Simulation summary

Pb2CrO5 (space group C2/m) by G0W0@r²SCAN (remark: or more) => G0W0 hole effective mass along the heaviest direction 50 m₀